DFT results

r2SCAN meta-GGA predicts that SrZn2 [No. 74] has a phonon free energy at 50 K of 18 meV/atom, a phonon free energy at 100 K of 12 meV/atom, a phonon free energy at 200 K of -17 meV/atom, a phonon free energy at 298 K of -56 meV/atom, a phonon free energy at 600 K of -223 meV/atom and a phonon free energy at 1000 K of -505 meV/atom. r2SCAN meta-GGA predicts that LaCoN3 [No. 2] has a phonon free energy at 50 K of 75 meV/atom, a phonon free energy at 100 K of 72 meV/atom, a phonon free energy at 200 K of 59 meV/atom, a phonon free energy at 298 K of 39 meV/atom, a phonon free energy at 600 K of -59 meV/atom and a phonon free energy at 1000 K of -242 meV/atom. r²SCAN+rVV10 gives In2BiSb [No. 122] a phonon free energy at 50 K of 17 meV/atom, a phonon free energy at 100 K of 9 meV/atom, a phonon free energy at 200 K of -23 meV/atom, a phonon free energy at 298 K of -66 meV/atom, a phonon free energy at 600 K of -243 meV/atom and a phonon free energy at 1000 K of -538 meV/atom. r2SCAN meta-GGA predicts that La3TaO7 [No. 2] has a phonon free energy at 50 K of 55 meV/atom, a phonon free energy at 100 K of 53 meV/atom, a phonon free energy at 200 K of 41 meV/atom, a phonon free energy at 298 K of 21 meV/atom, a phonon free energy at 600 K of -79 meV/atom and a phonon free energy at 1000 K of -269 meV/atom. r²SCAN+rVV10 gives cesium diiodobromide [No. 62] a phonon free energy at 50 K of 10 meV/atom, a phonon free energy at 100 K of -2 meV/atom, a phonon free energy at 200 K of -42 meV/atom, a phonon free energy at 298 K of -94 meV/atom, a phonon free energy at 600 K of -298 meV/atom and a phonon free energy at 1000 K of -629 meV/atom. r²SCAN+rVV10 predicts that AgAuSe [No. 4] has a phonon free energy at 50 K of 18 meV/atom, a phonon free energy at 100 K of 9 meV/atom, a phonon free energy at 200 K of -22 meV/atom, a phonon free energy at 298 K of -66 meV/atom, a phonon free energy at 600 K of -242 meV/atom and a phonon free energy at 1000 K of -537 meV/atom. r2SCAN meta-GGA gives KGd(SO4)2·H2O [No. 14] a phonon free energy at 50 K of 116 meV/atom, a phonon free energy at 100 K of 114 meV/atom, a phonon free energy at 200 K of 103 meV/atom, a phonon free energy at 298 K of 86 meV/atom, a phonon free energy at 600 K of 4 meV/atom and a phonon free energy at 1000 K of -153 meV/atom. r2SCAN meta-GGA gives A15 Ta3Sn a phonon free energy at 50 K of 23 meV/atom, a phonon free energy at 100 K of 17 meV/atom, a phonon free energy at 200 K of -7 meV/atom, a phonon free energy at 298 K of -43 meV/atom, a phonon free energy at 600 K of -197 meV/atom and a phonon free energy at 1000 K of -461 meV/atom. r2SCAN meta-GGA predicts that MnScGaS4 [No. 62] has a phonon free energy at 50 K of 39 meV/atom, a phonon free energy at 100 K of 36 meV/atom, a phonon free energy at 200 K of 21 meV/atom, a phonon free energy at 298 K of -4 meV/atom, a phonon free energy at 600 K of -123 meV/atom and a phonon free energy at 1000 K of -340 meV/atom. r2SCAN meta-GGA predicts that Cs2Al2O(PO4)2 [P-1] has a phonon free energy at 50 K of 85 meV/atom, a phonon free energy at 100 K of 82 meV/atom, a phonon free energy at 200 K of 70 meV/atom, a phonon free energy at 298 K of 50 meV/atom, a phonon free energy at 600 K of -40 meV/atom and a phonon free energy at 1000 K of -212 meV/atom. r²SCAN+rVV10 predicts that digallium trisulfide [No. 109] has a phonon free energy at 50 K of 42 meV/atom, a phonon free energy at 100 K of 39 meV/atom, a phonon free energy at 200 K of 23 meV/atom, a phonon free energy at 298 K of -3 meV/atom, a phonon free energy at 600 K of -121 meV/atom and a phonon free energy at 1000 K of -337 meV/atom. r²SCAN+U gives Bi2ZnCoO6 [No. 146] a phonon free energy at 50 K of 56 meV/atom, a phonon free energy at 100 K of 54 meV/atom, a phonon free energy at 200 K of 42 meV/atom, a phonon free energy at 298 K of 23 meV/atom, a phonon free energy at 600 K of -75 meV/atom and a phonon free energy at 1000 K of -262 meV/atom.